We ran r²SCAN on Re3Ag on amorphous Al2O3 (remark: a learned potential made the glass; this method failed a lab check: effective work function on HfO₂) and found that its effective work function is 4.098 eV.
When the Pb3Bi/a-SiO2 interface is calculated with r²SCAN (remark: a learned potential made the glass), the effective work function is 3.899 eV, the work function of the parted electrode is 3.892 eV and the unrelaxed work of separation is 0.057 J/m².
We ran r²SCAN on the Lu3Si/a-HfO2 interface (remark: a learned potential made the glass; this method failed a lab check: effective work function on HfO₂) and found that its effective work function is 3.31 eV.